[r2SCAN+U+rVV10] Mn5SnO12 [C2/m]: unsigned on-site spin magnetic moment (Mn, w/ SOC) = 2.74 μ_B, total spin moment M_spin with spin–orbit coupling (SOC) = 15.00 μB per formula unit
[r2SCAN+rVV10] La4N2S3 [C2/m]: mean Bader atomic volume of lanthanum = 22.0 Å³, mean Bader atomic volume of nitrogen = 18.5 Å³, mean Bader atomic volume of sulfur = 33.1 Å³
[r2SCAN+rVV10] NaTlNpBr6 [P-31c]: calculated smallest direct band-gap energy Eg,dir = 1.55 eV
[r2SCAN meta-GGA] Ba3Pd8Pt [R-3m]: unscreened Drude ħω_p = 2.37 eV, lowest principal unscreened plasma frequency = 1.72 eV, ħω of the lowest plasmon = 22.12 eV, αs (opaque sample) = 47 %, visible light transmittance of a 10 nm film = 26 %, spectral width of the indefinite-permittivity range = 0.00 eV